* MgCd4Te5 (space group R3m): r²SCAN+rVV10 S_vib(50 K) 103 J/(mol K), S_vib(100 K) 215 J/(mol K), S_vib(200 K) 366 J/(mol K), S_vib(298 K) 461 J/(mol K), S_vib(600 K) 632 J/(mol K), S_vib(1000 K) 759 J/(mol K)
* Co4 Zn1 Zr5 (space group P4/mmm, no. 123): r2SCAN meta-GGA convex hull distance ΔE_hull 7 meV/atom, cohesive energy (E_coh) 5.19 eV atom⁻¹, DOS at E_F 0.44 per eV per atom, γ_bare 10.4 mJ/(mol K²), crystallographic density D_x 7.43 g cm⁻³
* amorphous Si0.5N0.5 (2.854 g/cc): r²SCAN+rVV10 (remark: a learned potential made the glass) S_vib(300 K) 1.35 k_B per atom, vibrational zero-point energy 101 meV/atom
* MnP-type PdSi (space group Pnma, no. 62): PBEsol+DMFT at 600 K with a fixed double counting DMFT magnetic-ion character of the band-edge states (lesser of the two edge values, 0 if there is no gap or a broad band defines it) 0.00 %, electronic heat capacity coefficient by DMFT 1.12 mJ/(mol K²)